{"compound": "corundum (Al2O3)", "system": "(Ge_Al + Hf_Al) complex", "method": "HSE06 hybrid DFT", "remark": "some electrons of Ge_Al–Hf_Al(-4) may be the host's own; Ge_Al–Hf_Al(-4) may not be converged; the host may rearrange around Ge_Al–Hf_Al(-4)", "metastable (3−/4−) thermodynamic transition level above the valence band edge [eV]": 7.90, "metastable (3−/4−) thermodynamic transition level below the conduction band edge [eV]": 0.20}
{"compound": "InGaZnO4", "space_group": "P2/m", "system": "(V_Zn + H_i) complex, an ordered alloy", "method": "HSE06 hybrid DFT", "metastable acceptor ionization energy (0/−) [eV]": 0.73, "metastable (0/−) thermodynamic transition level below the conduction band edge [eV]": 2.25}